compound  space group  theory  mean linear thermal expansion at 300 K [ppm/K]  mean linear thermal expansion from 300 to 1000 K [ppm/K]  fully quasi harmonic thermal expansion at 300 K [ppm/K]  mean Gruneisen parameter at 300 K  thermal pressure at 300 K [MPa/K]  zero point swelling [% of volume]
Ti2GaC MAX phase  P63/mmc  r²SCAN  7.5  8.5  7.7  1.35  3.3  0.56
In₆IrO₁₂  R3̄, rhombohedral  r²SCAN  6.4  7.6  6.6  1.20  3.2  0.62